crystal  symmetry  theory  computed E_g (nonpolar reference) [eV]
MgCdSe2  Pmn21  r²SCAN+rVV10  0.84